Compound	Space group	Case	Theory	Remark	Result
MgSnF₆ (magnesium tin fluoride)	#225	at p = 8 GPa	HSE06+BSE	-	binding energy E_bind of the lowest momentum-direct exciton 2.569 eV; first bright exciton energy EX 6.299 eV; refractive index at 589 nm including excitonic effects 1.428
Pd2Te3	R-3m	-	DFT-r2SCAN	-	heat of formation -0.33 eV/atom
Hf₇P₄ (hafnium phosphide)	#12	-	DFT-r2SCAN	-	shear modulus of elasticity 78.5 GPa; Young's modulus (Y) 202 GPa; Poisson coefficient 0.29; mass density 11.6 g cm⁻³; B 156 GPa; universal anisotropy index A^U 0.98
Ag2CuAuGa8	I4/mmm	-	DFT-HSE06	-	bulk modulus 64 GPa
Co₃TeI₇	#1	-	DFT-HSE06	-	magnitude of the largest Co magnetic moment within atomic spheres 2.60 μ_B; magnitude of the largest Te magnetic moment within atomic spheres 0.14 μ_B
melt-quenched amorphous Sb₂₂S₇₈ (at.%)	-	-	r2SCAN+rVV10	a learned potential made the glass; this method failed its lab check; its conductivities tend to be low	harmonic Allen-Feldman heat conductivity at room temperature 0.169 W m-1 K-1; thermal diffusivity α at room temperature 0.122 mm²/s
rutile (TiO₂)	-	Nb-Mg pair (NbTi–MgTi)	DFT-HSE06	sensitive to the host's soft mode; the host may rearrange around Mg_Ti–Nb_Ti(+1)	metastable trap level Et − Ev (+1/0) 0.60 eV; metastable trap depth Ec − Et (+1/0) 2.78 eV
Mn4PuS8	R-3m	-	DFT-HSE06	-	theoretical Eg 0.00 eV